- (010) Ga3PAs2 surface (#9), 11.8 Å thin film: HSE06 surface energy 0.76 J/m²
- BaIn2 (Imma), (112) surface: r²SCAN surface energy 0.62 J/m²
- (100) Ba2SbSnP surface (#11), 7.4 Å thin film: PET-OMAD-S (machine-learned potential) surface energy 0.24 J/m²
- (110) ScZrRh2 surface (#225), 9.1 Å thin film: PET-OMat-S (machine-learned potential) surface energy 1.34 J/m²
- (100) TiTaCo6 surface (#225): r²SCAN surface energy 2.55 J/m²
- (111) L21 Co2CrGa surface, half a plane of Ga termination above Co: r²SCAN surface energy 2.73 J/m²
- (100) LaCN2F surface (#63), 5.8 Å thin film: optPBE-vdW (remark: doubtful: it includes the strain energy of another functional's geometry) surface energy 0.93 J/m²
- (210) Zr3Rh4Ga8 surface (#225): r²SCAN surface energy 1.56 J/m²
- SrZnSb2 (Pnma), (401) surface: r²SCAN surface energy 0.44 J/m²
- (10-2) AcCuTe2 surface (#14): r2SCAN+rVV10 surface energy 0.53 J/m²
- LaIr4In6 (I-42m), (112) surface: r²SCAN surface energy 1.13 J/m²
- La3Ni4Si2 (C2/m), (010) surface, 6.0 Å film: HSE06 (remark: doubtful: it includes the strain energy of another functional's geometry) surface energy 1.37 J/m²
- (100) Ba(OH)Br surface (#62), H termination above Ba: r²SCAN surface energy 0.33 J/m²
- (101) ScAsS3 surface (#62), As termination above S and S: r2SCAN+rVV10 surface energy 0.30 J/m²
- LaNiSi2 (Cmcm), (001) surface, no spin: r²SCAN surface energy 1.35 J/m²
- (331) CdPo surface (#216): r²SCAN surface energy 0.30 J/m²
- (001) V3Cr2 surface (#139), 21.8 Å thin film: SevenNet-0 (machine-learned potential) surface energy 2.93 J/m²
- (110) Ba2V2O7 surface (#12), 6.2 Å thin film: PET-OMAD-S (machine-learned potential) (remark: doubtful: the cells may differ in a second way, such as a distortion that only some of them made, so their differences needn't come from the stated change) surface energy 0.46 J/m²
- (10-11) Tl3SbS3 surface (#160): r2SCAN+rVV10 surface energy 0.26 J/m²
- (100) KBiP2S6 surface (#4): r2SCAN+rVV10 surface energy 0.27 J/m²
- SrLa2Ga6 (P6/mmm), (0001) surface: r²SCAN surface energy 1.04 J/m²
- KY2CuSe4 (Cmcm), (130) surface: r2SCAN+rVV10 surface energy 0.57 J/m²
- Sr3In2P4 (Pnnm), (100) surface, ending in half a plane of Sr over In: r2SCAN+rVV10 surface energy 0.74 J/m²
- Dy2O2(CN2) (#164), (10-10) face, half a plane of CN2 termination above DyO: r²SCAN surface energy 1.21 J/m²
- (10-17) Hf4N3 surface (#160): r²SCAN surface energy 1.87 J/m²
- (01-13) MgZr2N3 surface (#164): r²SCAN surface energy 1.57 J/m²
- (111) Ca2CuNiN2 surface (#136): r²SCAN surface energy 1.23 J/m²
- (100) Nb2Se surface (#12), 6.9 Å thin film: vdW-DF-cx (remark: doubtful: it includes the strain energy of another functional's geometry) surface energy 1.23 J/m²
- (010) Zn3SSe2 surface (#9), 17.6 Å thin film: LDA (remark: doubtful: it includes the strain energy of another functional's geometry) surface energy 0.64 J/m²
- InGeTe2 (P21/c), (11-1) surface: r2SCAN+rVV10 (remark: perhaps lowered by a distortion) surface energy 0.28 J/m²
- (20-3) Bi2InS4Cl surface (#12), S termination above half a plane of Cl, S and Bi: r2SCAN+rVV10 surface energy 0.35 J/m²
- (001) Pr4Ni3C5 surface (#12), spin-unpolarized: r²SCAN surface energy 1.24 J/m²